First-principles data

Task: estimate the r2SCAN result for Ni5SnB (P4/mmm).
Answer: interband ε2 (0.5 eV) 54, interband ε2 (0.75 eV) 58, interband ε2 (1 eV) 46, interband ε2 (1.25 eV) 37, interband ε2 (1.5 eV) 29 and interband ε2 (2 eV) 26

Q: What does r2SCAN give for AgCaSrSi3 (Fmmm, orthorhombic)?
A: The interband ε2 (0.5 eV) is 11, the interband ε2 (0.75 eV) is 16, the interband ε2 (1 eV) is 17, the interband ε2 (1.25 eV) is 10, the interband ε2 (1.5 eV) is 7.9 and the interband ε2 (2 eV) is 12.

Task: estimate the r2SCAN result for GaV4Ti (Cmmm, orthorhombic).
Answer: interband ε2 (3 eV) 25 and interband ε2 (5 eV) 9.6

Q: What does r2SCAN give for Pd3NiLa4 (Pmm2, orthorhombic)?
A: The interband ε2 (0.5 eV) is 35, the interband ε2 (0.75 eV) is 24, the interband ε2 (1 eV) is 17, the interband ε2 (1.25 eV) is 16, the interband ε2 (1.5 eV) is 20 and the interband ε2 (2 eV) is 16.

Q: What does r2SCAN give for AgFeHf2 (P4/mmm, tetragonal)?
A: The interband ε2 (3 eV) is 12 and the interband ε2 (5 eV) is 9.3.

Q: What does r²SCAN+rVV10 give for Bi2LaSb2 (Cmcm, orthorhombic)?
A: The interband ε2 (0.5 eV) is 78, the interband ε2 (0.75 eV) is 54, the interband ε2 (1 eV) is 37, the interband ε2 (1.25 eV) is 31, the interband ε2 (1.5 eV) is 32 and the interband ε2 (2 eV) is 24.

Q: What does r2SCAN give for MgHf2Rh4Sn (R-3m)?
A: The interband ε2 (0.5 eV) is 31, the interband ε2 (0.75 eV) is 18, the interband ε2 (1 eV) is 20, the interband ε2 (1.25 eV) is 27, the interband ε2 (1.5 eV) is 22 and the interband ε2 (2 eV) is 14.

Task: estimate the r2SCAN result for Pd9Sc2La (P4/mmm, tetragonal).
Answer: interband ε2 (0.5 eV) 25, interband ε2 (0.75 eV) 6.3, interband ε2 (1 eV) 4.3, interband ε2 (1.25 eV) 8.9, interband ε2 (1.5 eV) 13 and interband ε2 (2 eV) 22

Q: What does r2SCAN give for Fe6Ge2Si (P-62m)?
A: The interband ε2 (3 eV) is 12 and the interband ε2 (5 eV) is 9.0.

Q: What does r2SCAN give for CoTi2Zr (Pnma, orthorhombic)?
A: The interband ε2 (3 eV) is 20 and the interband ε2 (5 eV) is 8.3.

Task: estimate the r2SCAN result for Zn2Au3Mg (P4/mmm, tetragonal).
Answer: interband ε2 (3 eV) 4.4 and interband ε2 (5 eV) 3.5

Q: What does r2SCAN give for Zn2Pd2Ca (I4/mmm, tetragonal)?
A: The interband ε2 (3 eV) is 7.7 and the interband ε2 (5 eV) is 4.0.

Task: estimate the r2SCAN result for ZnRh4Y5 (P4/mmm, tetragonal).
Answer: interband ε2 (0.5 eV) 69, interband ε2 (0.75 eV) 58, interband ε2 (1 eV) 34, interband ε2 (1.25 eV) 22, interband ε2 (1.5 eV) 18 and interband ε2 (2 eV) 10

Q: What does r2SCAN give for AuRa2 (Pnnm, orthorhombic)?
A: The interband ε2 (3 eV) is 1.5 and the interband ε2 (5 eV) is 3.1.

Q: What does r2SCAN give for CrVTi (I4mm, tetragonal)?
A: The interband ε2 (3 eV) is 24 and the interband ε2 (5 eV) is 8.7.

Q: What does r2SCAN give for Ga2Rh5Ca2Si (P4/mbm, tetragonal)?
A: The interband ε2 (3 eV) is 11 and the interband ε2 (5 eV) is 8.2.